orthorhombic GeO (No. 29) by r2SCAN+rVV10 => bulk modulus of elasticity 21.4 GPa
monolayer WS2 on ZrSiSe by r2SCAN+rVV10 => unrelaxed work of adhesion 0.291 J/m^2, interlayer distance 3.403 Å, contact work function 4.909 eV, vacuum-level shift ΔE_vac upon sheet adsorption 0.066 eV
GeBN2Cl (Cmcm) by r2SCAN+rVV10 => magnetic moment 0.00 Bohr magnetons per atom
tetragonal Ti6C2O (No. 136) by r2SCAN => principal component of the electric field gradient at the carbon site 0.53 ×10²¹ V/m², C-site field-gradient asymmetry parameter 0.32, principal component of the electric field gradient at the oxygen site -0.19 ×10²¹ V/m², O-site field-gradient asymmetry parameter 0.20, unsigned quadrupole coupling constant (QCC) of O 0.115 MHz, O NQR frequency ν_NQR (highest line) 0.034 MHz
orthorhombic RhErGe (No. 62) by r2SCAN => shear modulus 62.2 GPa, E-modulus 162 GPa, Poisson's ratio 0.30, mass per unit volume 10.4 g/cm³, bulk modulus of elasticity 134 GPa, universal anisotropic index 0.32
orthorhombic PdBa2 (No. 62) by r2SCAN => ρλ figure of merit along the worst transport axis 63.9 ×10⁻¹⁶ Ω m²
trigonal SnP2O6F2 (No. 147) by r2SCAN (remark: doubtful) => hole effective mass mh* harmonically averaged over directions 3.333 m0
tetragonal FeRaCl4 (No. 98) by r2SCAN+U+rVV10 => unsigned on-site spin magnetic moment (Fe, w/ SOC) 3.51 μ_B
monoclinic ZnTlKCl4 (No. 11) by r2SCAN+rVV10 => effective hole mass along the ab-plane normal 1.3 m0, hole effective mass along b 1.9 m0, hole effective mass along a 2.8 m0
Sc3AuN (R-3c) by r2SCAN => E_form -1.33 eV per atom
tetragonal Fe4ZrHf3 (No. 139), I4/mmm order with 50% unlike pairs by r2SCAN-L (remark: doubtful: it includes the strain energy of another functional's geometry) => E − E(P4/mmm ordering) 0.394 meV atom⁻¹
Li5ReO6 (C2/m) by r2SCAN => E_form -2.15 eV per atom
rhombohedral Rh3La2Ge (No. 166), on the lattice of Y2Rh3Ge by r2SCAN => ρph(300 K) in the ab plane 31.27 micro-ohm cm, e-ph resistivity at 300 K (I ∥ c) 16.80 micro-ohm cm, e-ph coupling constant 0.449, electronic mean free path at T = 300 K 5.981 nm
orthorhombic Al2ZnAgSr (No. 44) by BEEF-vdW => E_form -0.22 eV per atom
wurtsalt ZrZnN2 by r2SCAN+rVV10 => calculated band gap Eg 2.47 eV
rhombohedral Cu3RhCa2 (No. 166) by r2SCAN => average net Bader charge per Ca atom 1.28 e, average net Bader charge per Rh atom -1.18 e, average net Bader charge per Cu atom -0.46 e
tetragonal Au2Pd2V(110) (No. 139), 5.9 Å film by r2SCAN => ⟨dNN⟩ 2.663 Å, extent of the slab's atomic coordinates along the surface normal 4.043 Å, minimum distance between any two atoms 2.500 Å
RuAl2 (Fddd), electrons by HSE06 + SOC => absolute Seebeck coefficient S(T = 900 K) at doping level N = 1e+18 cm⁻³ 166 μV/K, absolute Seebeck coefficient S(T = 900 K) at doping level N = 1e+19 cm⁻³ -344 μV/K, absolute Seebeck coefficient S(T = 900 K) at doping level N = 1e+20 cm⁻³ -399 μV/K, absolute Seebeck coefficient S(T = 900 K) at doping level N = 1e+21 cm⁻³ -221 μV/K
Pd3Pt6Ag (P-3m1) by r2SCAN => density of electronic states at εF 1.46 per eV per atom
monoclinic NbBaF7(001) (No. 11), F termination above F by r2SCAN => E_surf 0.39 J/m^2
BaPdTe (P63/mmc) by HSE06 => ε∞ 9.29, optical refractive index 3.05, birefringence 0.580, sub-gap reflectivity R 0.256, electronic polarizability αe 15.2 Å³ per formula unit
Zn2SeS (R3m) by GW (G0W0 from r2SCAN) => calculated band gap Eg 2.99 eV
monoclinic Ir2Rh3 (No. 11), 193Ir Mössbauer spectrum by r2SCAN => mean isomer shift δ with respect to metallic iridium 0.51 mm/s
CsBiO2 (C2/c), electrons by r2SCAN + SOC => absolute Seebeck coefficient S(T = 300 K) at doping level N = 1e+18 cm⁻³ -574 μV/K, absolute Seebeck coefficient S(T = 300 K) at doping level N = 1e+19 cm⁻³ -376 μV/K, absolute Seebeck coefficient S(T = 300 K) at doping level N = 1e+20 cm⁻³ -190 μV/K, absolute Seebeck coefficient S(T = 300 K) at doping level N = 1e+21 cm⁻³ -60 μV/K
NbS3-I (No. 2) by r2SCAN+D3(BJ) => E_form -1.03 eV per atom
monoclinic Zr2Na3KSe6 (No. 12) by r2SCAN+rVV10 => distance to the convex hull 26 meV atom⁻¹, energy of cohesion 4.24 eV per atom, mass per unit volume 4.27 g/cm³
Ge(SO3)2 (P21/c), N on O's site, site 4e at 0.28 0.17 0.97, in the growth that favours it most by r2SCAN with HSE06 band edges => ΔHf (EF = E_VBM + Eg/2) 2.98 eV
orthorhombic SnAgSbS4 (No. 74), hole-type charge carriers by HSE06 + SOC => max. power factor/τ (T = 300 K) 18 ×10¹⁰ W/(m K² s), max. power factor/τ (T = 600 K) 40 ×10¹⁰ W/(m K² s), max. power factor/τ (T = 900 K) 55 ×10¹⁰ W/(m K² s)
tetragonal BiSeO (No. 139) by PBEsol (remark: doubtful: the gap is so narrow that the bands may be inverted) => hole effective mass mh* harmonically averaged over directions 0.588 m0
triclinic W2MnYO8 (No. 1) by r2SCAN+U => calculated minimum direct band gap 1.89 eV, calculated SOC-corrected band gap 1.76 eV
Sn4AsSe7 (Cm) by r2SCAN+rVV10 => Se 4p electron count per atom (filled states) 4.4, selenium 4p band centre (filled states only, Fermi level at zero) -3.16 eV
Na4H2O2BrCl (Pm), -3% uniaxial strain along [010] by r2SCAN => minimum optical phonon frequency ω_min at the Γ point (imaginary modes negative) 66.64 cm⁻¹